{"formula": "ordered Hf0.5Ti0.5O2", "sg": "P21, #4", "xc": "r2SCAN with the gap of HSE06, with independent particles", "k_film(365 nm)": 0.00, "thin-film refractive index (n) at λ = 365 nm": 2.49}
{"formula": "HfTaN", "sg": "P3m1", "xc": "r2SCAN, with independent particles", "k_film(365 nm)": 2.38, "thin-film refractive index (n) at λ = 365 nm": 2.58}
{"formula": "Ag2HgSnTe4", "sg": "I-42m, #121", "xc": "r2SCAN, with independent particles", "k_film(365 nm)": 1.64, "thin-film refractive index (n) at λ = 365 nm": 3.01}
{"formula": "LaHg2", "sg": "P6/mmm, #191", "xc": "r2SCAN+D4, with independent particles", "k_film(365 nm)": 2.74, "thin-film refractive index (n) at λ = 365 nm": 2.08}
{"formula": "Bi2Se2S", "sg": "Pnma, #62", "xc": "r2SCAN with the gap of HSE06, with independent particles", "k_film(365 nm)": 2.95, "thin-film refractive index (n) at λ = 365 nm": 4.25}
{"formula": "rhombohedral LaCuO3", "xc": "r2SCAN+U with the gap of HSE06, with independent particles", "k_film(365 nm)": 2.10, "thin-film refractive index (n) at λ = 365 nm": 1.86}
{"formula": "ScTaRu2", "sg": "Fm-3m", "xc": "r2SCAN, with independent particles", "k_film(365 nm)": 2.96, "thin-film refractive index (n) at λ = 365 nm": 3.74}
{"formula": "Dy2LuPbB", "sg": "P4/mmm, #123", "xc": "r2SCAN, with independent particles", "k_film(365 nm)": 3.11, "thin-film refractive index (n) at λ = 365 nm": 3.25}